Compound & Symmetry & Case & Theory & Remark & Result \\
\hline
Li$_6$BeZrF$_{12}$ & #141 & - & r²SCAN & has imaginary modes; without LO-TO splitting & ω$_{max}$(Γ) 848 cm^-1 \\
YPd2B2C & I4/mmm & - & r²SCAN & - & C11 258 GPa; C12 155 GPa; C13 135 GPa; C33 283 GPa; C44 50.3 GPa; C66 123 GPa \\
iodine(III) fluoride & #36 & at 2 GPa & rVV10 & - & lowest zone-center optical phonon frequency (negative if imaginary) 37.28 cm^-1 \\
Ge(110) (Fd$\bar{3}$m) with a Mg(0001) (P6$_3$/mmc) overlayer, lattice match 4 & - & - & r²SCAN+rVV10 & - & shortest interfacial contact distance 2.62 angstrom; interfacial dipole -0.813 eV \\
Ti$_5$MoC$_4$Si$_2$ & #156 & Ti$_{\mathrm{Mo}}^{×}$ center, 48-atom cell, from the pure elements & r²SCAN & doubtful & ΔE$_f$ -1.28 eV \\
TeBiCl & #36 & - & rVV10 & - & hole conductivity effective mass (directional harmonic mean) 0.662 m₀ \\
FeVO$_3$ & #161 & - & r²SCAN+U with independent particles and r²SCAN+U's gap, at long wavelengths & - & zero-frequency birefringence at the independent-particle level 0.067; index of refraction n(λ → ∞) at the independent-particle level 2.63 \\
In5Al2P5As2 & Imm2 & - & r²SCAN & - & mass per unit volume 4.461 g/cm3; average distance from each atom to its closest neighbor 2.502 angstrom; cell parameter a 4.118 angstrom; b-axis lattice constant 4.127 angstrom; cell length c 40.86 angstrom; ⟨d⟩ from the Al site to its 4 NNs 2.425 angstrom \\
BaLa$_2$Ti$_3$O$_{10}$ & #63 & - & r²SCAN & - & band-gap shift per unit pressure -3.4 meV/GPa; computed volumetric deformation potential of the energy gap 0.45 eV; computed volume deformation potential of the minimum direct band gap 0.69 eV; bulk modulus (K) 132 GPa \\
La$_5$Co$_{19}$ & #166 & - & r²SCAN & - & magnetization M 1.12 μB/atom \\
In6MoO12 & R-3 & temperature: 300 & Boltzmann equation in r²SCAN & - & r2SCAN BTE lattice thermal conductivity at 300 K, averaged over x, y and z 2.10 W/m-K; r2SCAN BTE phonon thermal conductivity κ$_{ph}$ in the direction of poorest heat conduction at 300 K 1.97 W/m-K; ratio of largest to smallest principal lattice thermal conductivity at 300 K from the phonon Boltzmann equation at the r²SCAN level 1.21; mode-averaged phonon linewidth normalized by frequency at 300 K with the r2SCAN meta-GGA 6.0 %; proportion of the phonon thermal conductivity due to interband tunnelling at 300 K in r2SCAN 36 % \\
K$_4$Ag$_3$Br$_{10}$ & #139 & - & r²SCAN+rVV10 & - & NN Ag–Br separation 2.64 angstrom; NN K–Br separation 3.22 angstrom \\